Simulation summary

ordered MgTe₀.₇₅S₀.₂₅ [Pmn2₁, #31], aluminum substitutional on magnesium (Al_Mg), 2a site, fractional coordinates 0, 0.83, 0.45, growth limit where the defect forms most readily | r2SCAN+rVV10 with HSE06 band edges | defect formation energy of the +1 charge state for EF at the valence band edge -1.62 eV | defect formation energy of the -1 charge state for EF at the valence band edge 4.15 eV
YCuSe2 [C2/m], Y on Cu's site, in the growth that favours it most | r2SCAN with HSE06 band edges (remark: further charges may be stable) | defect formation energy of the +2 charge state for EF at the valence band edge 1.34 eV | defect formation energy of the +1 charge state for EF at the valence band edge 2.75 eV | defect formation energy of the 0 charge state for EF at the valence band edge 4.58 eV
Mg3SeS2 [Immm], Tm on Mg's site, site 4i at 0 0 0.33, in the growth that favours it most | r2SCAN with HSE06 band edges (remark: further charges may be stable) | defect formation energy of the +1 charge state for EF at the valence band edge -2.30 eV | defect formation energy of the 0 charge state for EF at the valence band edge 0.91 eV
ordered In₀.₂₅Al₀.₇₅P [P4̄3m, #215], silicon substitutional on aluminum (Si_Al), at the allowed chemical potentials that minimize its formation energy | r2SCAN with HSE06 band edges | defect formation energy of the +1 charge state for EF at the valence band edge -1.11 eV | defect formation energy of the 0 charge state for EF at the valence band edge 1.22 eV | defect formation energy of the -1 charge state for EF at the valence band edge 3.91 eV
hawleyite (CdS), oxygen substitutional on sulfur (O_S), at the allowed chemical potentials that minimize its formation energy | r2SCAN with HSE06 band edges | defect formation energy of the +2 charge state for EF at the valence band edge 1.08 eV | defect formation energy of the 0 charge state for EF at the valence band edge 0.50 eV | defect formation energy of the -1 charge state for EF at the valence band edge 3.38 eV
HfSiO4 [I41/amd], Zr on Si's site, in the growth that favours it most | r2SCAN with HSE06 band edges | defect formation energy of the +4 charge state for EF at the valence band edge 1.40 eV | defect formation energy of the +3 charge state for EF at the valence band edge 1.00 eV | defect formation energy of the 0 charge state for EF at the valence band edge 2.98 eV | defect formation energy of the -1 charge state for EF at the valence band edge 9.56 eV | defect formation energy of the -2 charge state for EF at the valence band edge 15.95 eV | defect formation energy of the -3 charge state for EF at the valence band edge 22.88 eV
barium titanium oxide BaTiO₃ [C222₁, #20], oxygen self-interstitial (Oᵢ), at the allowed chemical potentials that minimize its formation energy | r2SCAN with HSE06 band edges (remark: further charges may be stable) | defect formation energy of the 0 charge state for EF at the valence band edge 2.69 eV | defect formation energy of the -2 charge state for EF at the valence band edge 7.24 eV
yttrium cobalt oxide YCo₃O₆ [C2/m, #12], vanadium substitutional on cobalt, Wyckoff site 4h, x = 0, y = 0.17, z = 0.5, in equilibrium with the competing phases the compound would decompose into | r2SCAN with HSE06 band edges | defect formation energy of the 0 charge state for EF at the valence band edge 3.16 eV | defect formation energy of the -1 charge state for EF at the valence band edge 6.22 eV | defect formation energy of the -3 charge state for EF at the valence band edge 14.20 eV
potassium copper zirconium selenide KCuZrSe₃ [Cmcm, #63], copper on the zirconium site (Cu_Zr), at the allowed chemical potentials that minimize its formation energy | r2SCAN with HSE06 band edges (remark: further charges may be stable) | defect formation energy of the -2 charge state for EF at the valence band edge 1.54 eV | defect formation energy of the -3 charge state for EF at the valence band edge 2.00 eV
YZnPO [R3̄m, #166], carbon substitutional on phosphorus (C_P), at the allowed chemical potentials that minimize its formation energy | r2SCAN with HSE06 band edges | defect formation energy of the 0 charge state for EF at the valence band edge 2.42 eV | defect formation energy of the -1 charge state for EF at the valence band edge 2.45 eV
Ag2GaAlSe4 [I-4], interstitial H, in the growth that favours it most | r2SCAN+rVV10 with HSE06 band edges | defect formation energy of the +1 charge state for EF at the valence band edge 0.72 eV | defect formation energy of the -1 charge state for EF at the valence band edge 3.31 eV
YMo2SbO9 [C2/c], O vacancy, site 8f at 0.08 0.01 0.9, in the growth that favours it most | r2SCAN with HSE06 band edges | defect formation energy of the +2 charge state for EF at the valence band edge -3.08 eV | defect formation energy of the +1 charge state for EF at the valence band edge -0.77 eV | defect formation energy of the 0 charge state for EF at the valence band edge 2.76 eV | defect formation energy of the -1 charge state for EF at the valence band edge 6.46 eV | defect formation energy of the -2 charge state for EF at the valence band edge 11.63 eV
PbIBr [Pnma], Tm on Pb's site, in the growth that favours it most | r2SCAN+rVV10 with HSE06 band edges (remark: further charges may be stable) | defect formation energy of the +1 charge state for EF at the valence band edge -1.04 eV | defect formation energy of the -1 charge state for EF at the valence band edge 4.65 eV
Cu₂CdGeTe₂S₂ [C2, #5], nitrogen substitutional on tellurium (N_Te), at the allowed chemical potentials that minimize its formation energy | r2SCAN with HSE06 band edges | defect formation energy of the 0 charge state for EF at the valence band edge 3.48 eV | defect formation energy of the -1 charge state for EF at the valence band edge 3.52 eV
cubic Y2O3 [Ia-3], Sb on Y's site, site 8a at 0 0 0, in the growth that favours it most | r2SCAN with HSE06 band edges | defect formation energy of the +2 charge state for EF at the valence band edge -4.85 eV | defect formation energy of the +1 charge state for EF at the valence band edge -1.30 eV | defect formation energy of the 0 charge state for EF at the valence band edge 1.49 eV | defect formation energy of the -1 charge state for EF at the valence band edge 6.28 eV | defect formation energy of the -2 charge state for EF at the valence band edge 10.67 eV
ZnInGaO4 [Cmcm], Mn on Zn's site, in the growth that favours it most | r2SCAN with HSE06 band edges | defect formation energy of the +3 charge state for EF at the valence band edge -2.33 eV | defect formation energy of the +2 charge state for EF at the valence band edge -2.24 eV
olivine-type Mg₂SnS₄, thulium substitutional on magnesium (Tm_Mg), 4c site at fractional coordinates (0.23, 0.25, 0.5), growth optimized for forming this defect | r2SCAN with HSE06 band edges (remark: further charges may be stable) | defect formation energy of the +1 charge state for EF at the valence band edge -1.48 eV | defect formation energy of the -1 charge state for EF at the valence band edge 4.19 eV
Mg₂InPN₄ [Pmn2₁, #31], magnesium on the indium site (Mg_In), in equilibrium with the host's decomposition products | r2SCAN with HSE06 band edges (remark: further charges may be stable) | defect formation energy of the +1 charge state for EF at the valence band edge 1.90 eV | defect formation energy of the 0 charge state for EF at the valence band edge 1.25 eV | defect formation energy of the -1 charge state for EF at the valence band edge 1.97 eV
CuIn₂PS₂ [I4̄m2, #119], carbon substitutional on phosphorus (C_P), at the allowed chemical potentials that minimize its formation energy | r2SCAN with HSE06 band edges | defect formation energy of the 0 charge state for EF at the valence band edge 2.60 eV | defect formation energy of the -1 charge state for EF at the valence band edge 2.65 eV
rock-salt BaO, barium vacancy (V_Ba), at the allowed chemical potentials that minimize its formation energy | r2SCAN with HSE06 band edges | defect formation energy of the 0 charge state for EF at the valence band edge 2.86 eV | defect formation energy of the -1 charge state for EF at the valence band edge 3.14 eV | defect formation energy of the -2 charge state for EF at the valence band edge 3.90 eV
TlSbP₂Se₆ [P2₁, #4], selenium vacancy (V_Se), 2a site, fractional coordinates 0.09, 0.7, 0.23, growth limit where the defect forms most readily | r2SCAN+rVV10 with HSE06 band edges (remark: further charges may be stable) | defect formation energy of the +2 charge state for EF at the valence band edge 0.11 eV | defect formation energy of the +1 charge state for EF at the valence band edge 0.33 eV | defect formation energy of the 0 charge state for EF at the valence band edge 0.58 eV
bismuth tantalum oxide Bi₇Ta₃O₁₈ [P1, #1], bismuth self-interstitial (Biᵢ), at the allowed chemical potentials that minimize its formation energy | r2SCAN with HSE06 band edges (remark: further charges may be stable) | defect formation energy of the +3 charge state for EF at the valence band edge -3.78 eV | defect formation energy of the +1 charge state for EF at the valence band edge 1.25 eV
barium indium selenide BaIn₂Se₄ [Fddd, #70], indium on the selenium site (In_Se), 32h site at (0.02, 0.09, 0.75), under the most favorable growth conditions for the defect | r2SCAN+rVV10 with HSE06 band edges (remark: further charges may be stable) | defect formation energy of the +2 charge state for EF at the valence band edge -0.70 eV | defect formation energy of the -1 charge state for EF at the valence band edge 4.26 eV | defect formation energy of the -3 charge state for EF at the valence band edge 9.57 eV
BaBe2Si2O7 [Pmn21], Si vacancy, in the growth that favours it most | r2SCAN with HSE06 band edges (remark: further charges may be stable) | defect formation energy of the -4 charge state for EF at the valence band edge 20.57 eV
Ca2HfZrO6 [P21/c], F on O's site, site 4e at 0.35 0.04 0.25, in the growth that favours it most | r2SCAN with HSE06 band edges (remark: further charges may be stable) | defect formation energy of the +1 charge state for EF at the valence band edge -3.94 eV | defect formation energy of the 0 charge state for EF at the valence band edge 1.46 eV | defect formation energy of the -1 charge state for EF at the valence band edge 7.74 eV
strontium tin oxide SrSnO₃ [Cmcm, #63], lanthanum substitutional on strontium (La_Sr), at the allowed chemical potentials that minimize its formation energy | r2SCAN with HSE06 band edges | defect formation energy of the +1 charge state for EF at the valence band edge -2.72 eV | defect formation energy of the 0 charge state for EF at the valence band edge 1.37 eV
Ba₄B₂ON₄ [Cmce, #64], fluorine substitutional on oxygen (F_O), at the allowed chemical potentials that minimize its formation energy | r2SCAN with HSE06 band edges (remark: further charges may be stable) | defect formation energy of the +1 charge state for EF at the valence band edge -2.45 eV
LaMg₃Bi₃ intermetallic [R3̄, #148], magnesium self-interstitial (Mgᵢ), at the allowed chemical potentials that minimize its formation energy | r2SCAN+rVV10 with HSE06 band edges (remark: further charges may be stable) | defect formation energy of the +2 charge state for EF at the valence band edge -0.92 eV | defect formation energy of the +1 charge state for EF at the valence band edge 0.07 eV | defect formation energy of the 0 charge state for EF at the valence band edge 1.09 eV
rock-salt PbSe [Fm-3m], Pb on Se's site, in the growth that favours it most | r2SCAN+rVV10 with HSE06 band edges (remark: further charges may be stable) | defect formation energy of the +4 charge state for EF at the valence band edge 0.75 eV | defect formation energy of the +3 charge state for EF at the valence band edge 1.38 eV | defect formation energy of the +2 charge state for EF at the valence band edge 1.73 eV | defect formation energy of the +1 charge state for EF at the valence band edge 1.62 eV | defect formation energy of the 0 charge state for EF at the valence band edge 1.86 eV | defect formation energy of the -1 charge state for EF at the valence band edge 2.27 eV
Sb2O3 [Pccn], Sn on Sb's site, in the growth that favours it most | r2SCAN with HSE06 band edges | defect formation energy of the 0 charge state for EF at the valence band edge 1.50 eV | defect formation energy of the -1 charge state for EF at the valence band edge 2.49 eV
thallium vanadium selenide Tl₃VSe₄ [I4̄3m, #217], bromine substitutional on selenium (Br_Se), at the allowed chemical potentials that minimize its formation energy | r2SCAN+rVV10 with HSE06 band edges | defect formation energy of the +1 charge state for EF at the valence band edge -0.51 eV | defect formation energy of the 0 charge state for EF at the valence band edge 0.89 eV
Li₂In₂SiSe₆ [Cc, #9], indium vacancy (V_In), 4a site, fractional coordinates 0.34, 0.07, 0.01, growth limit where the defect forms most readily | r2SCAN+rVV10 with HSE06 band edges (remark: further charges may be stable) | defect formation energy of the -3 charge state for EF at the valence band edge 6.75 eV